First-principles data

## O56 Pt15 Rh1 Sc16 [R3̄m, #166]
DFT-r2SCAN results
remark: the magnetic order is undecided
net moment: 0.01 μB/atom